Computed values

Within HSE06+D3, AsCs<sub>2</sub>GaS (C2/m, No. 12) is found to have a cell volume (20 atoms) of 644.2 Å³.
Within DFT-r2SCAN, AuBa<sub>6</sub>Mg (I4/mmm, No. 139) is found to have a cell volume of 805.5 Å³ and a number of atoms in the cell of 16.
Within DFT-r2SCAN, SrLaIn6 (Pmm2) is found to have a cell volume of 225.3 Å³, a number of formula units Z of 1 and a volume per atom of 28.16 Å³.
Within PBE+D3(BJ), AlBAs2 (P-6m2) is found to have a cell volume (12 atoms) of 224.8 Å³.